{"formula": "NaSeO4", "sg": "P-1", "xc": "PBEsol", "Hill shear modulus [GPa]": 13.87, "Young's modulus (Voigt–Reuss–Hill average) [GPa]": 35.83, "isotropic Poisson ratio (VRH)": 0.292, "longitudinal sound speed in the polycrystalline material [km s⁻¹]": 3.846, "aggregate shear-wave velocity V_S [km s⁻¹]": 2.085}